Calculated properties

* TaRu2Si (P4/mmm): PBEsol unit-cell volume (4 atoms) 55.17 Å³, volume per atom 13.79 Å³
* Ca5Pd24Ag3 (Cmm2): r2SCAN unit cell volume 1052 Å³, number of atoms in the cell 64
* InGaAl2S6 (Cm, monoclinic): PBEsol cell volume 399.0 Å³, number of formula units Z 2, volume per atom 19.95 Å³
* VNb (P21/m): PET-OMat-S (machine-learned potential) unit cell volume 64.11 Å³, number of atoms in the cell 4